Computed values

Task: estimate the r2SCAN result for Li3NaGeO4 (I4_1/a).
Answer: m*_DOS (electrons) 0.51 m_e, N_C (300 K) 9.2e+18 cm⁻³, energy difference between the first and second conduction bands 1.75 eV, hole effective mass 11 m_e, DOS effective mass m*_DOS (holes) 9.6 m_e and N_V (300 K) 7.5e+20 cm⁻³

Q: What does r2SCAN give for SnGaO2F (P4mm)?
A: The m*_DOS (electrons) is 0.67 m_e, the N_C (300 K) is 1.4e+19 cm⁻³, the energy difference between the first and second conduction bands is 1.15 eV, the hole effective mass is 1.7 m_e, the DOS effective mass m*_DOS (holes) is 4.2 m_e and the N_V (300 K) is 2.1e+20 cm⁻³.

Q: What does r2SCAN+rVV10 give for ErDyCs2Se4 (P-3m1)?
A: The m*_DOS (electrons) is 1.1 m_e, the N_C (300 K) is 3e+19 cm⁻³, the energy difference between the first and second conduction bands is 0.30 eV, the hole effective mass is 0.90 m_e, the DOS effective mass m*_DOS (holes) is 3.1 m_e and the N_V (300 K) is 1.4e+20 cm⁻³.

Q: What does r2SCAN give for PuO2H (P2_1/m)?
A: The m*_DOS (electrons) is 28 m_e, the N_C (300 K) is 3.7e+21 cm⁻³, the energy offset of the next same-spin conduction band is 0.02 eV, the hole effective mass is 22 m_e, the DOS effective mass m*_DOS (holes) is 18 m_e and the N_V (300 K) is 2e+21 cm⁻³.

Task: estimate the r2SCAN+rVV10 result for AgAsP2Se6 (R-3).
Answer: m*_DOS (electrons) 4.0 m_e, N_C (300 K) 2e+20 cm⁻³, energy difference between the first and second conduction bands 0.00 eV, hole effective mass 1.5 m_e, DOS effective mass m*_DOS (holes) 3.9 m_e and N_V (300 K) 1.9e+20 cm⁻³

Q: What does r2SCAN+rVV10 give for TaOI2Br (C2/m)?
A: The m*_DOS (electrons) is 6.3 m_e, the N_C (300 K) is 3.9e+20 cm⁻³, the energy difference between the first and second conduction bands is 0.05 eV, the hole effective mass is 1.0 m_e, the DOS effective mass m*_DOS (holes) is 3.4 m_e and the N_V (300 K) is 1.6e+20 cm⁻³.

Task: estimate the r2SCAN+rVV10 result for NbRbBr3Cl3 (R3m).
Answer: m*_DOS (electrons) 6.4 m_e, N_C (300 K) 4.1e+20 cm⁻³, energy difference between the first and second conduction bands 0.00 eV, hole effective mass 1.7 m_e, DOS effective mass m*_DOS (holes) 3.6 m_e and N_V (300 K) 1.7e+20 cm⁻³

Task: estimate the r2SCAN+U+rVV10 result for MnH2Cl6 (C2/c).
Answer: m*_DOS (electrons) 6.2 m_e, N_C (300 K) 3.8e+20 cm⁻³, energy offset of the next same-spin conduction band 0.00 eV, opposite-spin CB edge relative to the overall CB minimum 1.80 eV, hole effective mass 3.4 m_e and DOS effective mass m*_DOS (holes) 2.6 m_e

Q: What does r2SCAN give for Mg3CdC4O12 (R32)?
A: The m*_DOS (electrons) is 1.0 m_e, the N_C (300 K) is 2.6e+19 cm⁻³, the energy difference between the first and second conduction bands is 1.62 eV, the hole effective mass is 22 m_e, the DOS effective mass m*_DOS (holes) is 29 m_e and the N_V (300 K) is 3.9e+21 cm⁻³.

Q: What does r2SCAN+rVV10 give for MgHo2Se4 spinel?
A: The m*_DOS (electrons) is 0.38 m_e, the N_C (300 K) is 5.9e+18 cm⁻³, the energy difference between the first and second conduction bands is 0.51 eV, the hole effective mass is 0.95 m_e, the DOS effective mass m*_DOS (holes) is 2.2 m_e and the N_V (300 K) is 8.2e+19 cm⁻³.

Q: What does r2SCAN+rVV10 give for NaCs3Se2 (Ibam)?
A: The m*_DOS (electrons) is 0.32 m_e, the N_C (300 K) is 4.5e+18 cm⁻³, the energy difference between the first and second conduction bands is 0.60 eV, the hole effective mass is 3.4 m_e, the DOS effective mass m*_DOS (holes) is 6.2 m_e and the N_V (300 K) is 3.9e+20 cm⁻³.

Q: What does r2SCAN give for Ba3SrY2Sb2O12 (R3)?
A: The m*_DOS (electrons) is 0.44 m_e, the N_C (300 K) is 7.4e+18 cm⁻³, the energy difference between the first and second conduction bands is 0.89 eV, the hole effective mass is 2.6 m_e, the DOS effective mass m*_DOS (holes) is 9.7 m_e and the N_V (300 K) is 7.6e+20 cm⁻³.

Task: estimate the r2SCAN+rVV10 result for LZC (R-3).
Answer: m*_DOS (electrons) 11 m_e, N_C (300 K) 9.5e+20 cm⁻³, energy difference between the first and second conduction bands 0.01 eV, hole effective mass 1.7 m_e, DOS effective mass m*_DOS (holes) 3.6 m_e and N_V (300 K) 1.7e+20 cm⁻³

Task: estimate the r2SCAN+rVV10 result for C4H4CuIN2S (P-1).
Answer: m*_DOS (electrons) 5.1 m_e, N_C (300 K) 2.9e+20 cm⁻³, energy difference between the first and second conduction bands 0.08 eV, hole effective mass 10 m_e, DOS effective mass m*_DOS (holes) 7.7 m_e and N_V (300 K) 5.3e+20 cm⁻³

Q: What does r2SCAN+U give for Cs2V5O13 (I4mm)?
A: The m*_DOS (electrons) is 5.0 m_e, the N_C (300 K) is 2.8e+20 cm⁻³, the energy offset of the next same-spin conduction band is 0.09 eV, the DOS effective mass m*_DOS (holes) is 16 m_e, the N_V (300 K) is 1.7e+21 cm⁻³ and the splitting between the top valence band and the next same-spin band is 1.82 eV.

Q: What does r2SCAN+rVV10 give for CuK2Br2Cl (Cmcm)?
A: The m*_DOS (electrons) is 0.45 m_e, the N_C (300 K) is 7.7e+18 cm⁻³, the energy difference between the first and second conduction bands is 1.52 eV, the hole effective mass is 6.0 m_e, the DOS effective mass m*_DOS (holes) is 6.2 m_e and the N_V (300 K) is 3.9e+20 cm⁻³.

Q: What does r2SCAN give for GdHoCu2O2S2 (P4mm)?
A: The m*_DOS (electrons) is 0.37 m_e, the N_C (300 K) is 5.6e+18 cm⁻³, the energy offset of the next same-spin conduction band is 0.49 eV, the hole effective mass is 1.2 m_e, the DOS effective mass m*_DOS (holes) is 2.7 m_e and the N_V (300 K) is 1.1e+20 cm⁻³.

Q: What does r2SCAN give for AgPO4 (C2/c)?
A: The m*_DOS (electrons) is 6.5 m_e, the N_C (300 K) is 4.2e+20 cm⁻³, the energy difference between the first and second conduction bands is 0.41 eV, the hole effective mass is 4.2 m_e, the DOS effective mass m*_DOS (holes) is 8.8 m_e and the N_V (300 K) is 6.5e+20 cm⁻³.

Task: estimate the r2SCAN result for Pb2As2O5 (P21/c).
Answer: m*_DOS (electrons) 2.5 m_e, N_C (300 K) 1e+20 cm⁻³, energy difference between the first and second conduction bands 0.00 eV, hole effective mass 2.9 m_e, DOS effective mass m*_DOS (holes) 4.8 m_e and N_V (300 K) 2.6e+20 cm⁻³

Task: estimate the r2SCAN result for Rb2Li14Pb3O14 (Immm).
Answer: m*_DOS (electrons) 0.59 m_e, N_C (300 K) 1.1e+19 cm⁻³, energy difference between the first and second conduction bands 1.02 eV, hole effective mass 4.1 m_e, DOS effective mass m*_DOS (holes) 6.3 m_e and N_V (300 K) 3.9e+20 cm⁻³

Q: What does r2SCAN+rVV10 give for LaAc5P6 (C2/m)?
A: The m*_DOS (electrons) is 0.53 m_e, the N_C (300 K) is 9.6e+18 cm⁻³, the energy difference between the first and second conduction bands is 0.67 eV, the hole effective mass is 0.42 m_e, the DOS effective mass m*_DOS (holes) is 1.2 m_e and the N_V (300 K) is 3.3e+19 cm⁻³.

Q: What does r2SCAN give for HfNa2Te3O12 (R-3m)?
A: The m*_DOS (electrons) is 0.43 m_e, the N_C (300 K) is 7.2e+18 cm⁻³, the energy difference between the first and second conduction bands is 3.10 eV, the hole effective mass is 2.9 m_e, the DOS effective mass m*_DOS (holes) is 8.1 m_e and the N_V (300 K) is 5.8e+20 cm⁻³.

Task: estimate the r2SCAN result for K3NaCu2P2 (Pm).
Answer: m*_DOS (electrons) 0.52 m_e, N_C (300 K) 9.5e+18 cm⁻³, energy difference between the first and second conduction bands 0.42 eV, hole effective mass 2.2 m_e, DOS effective mass m*_DOS (holes) 2.2 m_e and N_V (300 K) 8.2e+19 cm⁻³

Task: estimate the r2SCAN result for WZn3N4 (I-42m).
Answer: m*_DOS (electrons) 1.4 m_e, N_C (300 K) 4.2e+19 cm⁻³, energy difference between the first and second conduction bands 0.01 eV, hole effective mass 1.4 m_e, DOS effective mass m*_DOS (holes) 4.9 m_e and N_V (300 K) 2.7e+20 cm⁻³